DFT results

crystal	space group	functional	remark	magnetic moment per formula unit [μB]
Ti2BiO (titanium bismuth oxide)	Cmcm, orthorhombic	DFT (r2SCAN)	the magnetic order is undecided	0.00
Hf2Bi	C2/m	r2SCAN+rVV10	-	0.00
NaLaO2	Pnma	DFT (r2SCAN)	-	0.00
NbNi3 intermetallic	Pm-3m, cubic	optPBE-vdW	another spin order may be lower	0.62